- In0.0625Al0.9375As/Al0.6875Ga0.3125As on GaAs(001): HSE06+SOC conduction-band edge of Al0.6875Ga0.3125As above that of In0.0625Al0.9375As 0.150 eV, valence-band edge of In0.0625Al0.9375As above that of Al0.6875Ga0.3125As -0.119 eV, calculated band gap of In0.0625Al0.9375As 1.923 eV, calculated band gap of Al0.6875Ga0.3125As 1.954 eV
- SiGe (Ge content 25%)/SiGe (Ge content 87.5%) interface on Si0.75Ge0.25(001): HSE06+SOC conduction-band edge of Si0.125Ge0.875 above that of Si0.75Ge0.25 0.285 eV, valence-band edge of Si0.75Ge0.25 above that of Si0.125Ge0.875 -0.651 eV, calculated band gap of Si0.75Ge0.25 1.020 eV, calculated band gap of Si0.125Ge0.875 0.654 eV
- Ge/In0.1875Al0.8125As0.75P0.25 on Ge(110): HSE06+SOC (remark: this method failed a lab check: barrier for electrons) conduction-band edge of In0.1875Al0.8125As0.75P0.25 above that of Ge 0.047 eV
- ZnSe/HgMgS (Hg content 12.5%) interface on GaAs(001): HSE06+SOC conduction-band edge of Hg0.125Mg0.875S above that of ZnSe -0.067 eV, valence-band edge of ZnSe above that of Hg0.125Mg0.875S 1.164 eV, calculated band gap of ZnSe 2.318 eV, calculated band gap of Hg0.125Mg0.875S 3.415 eV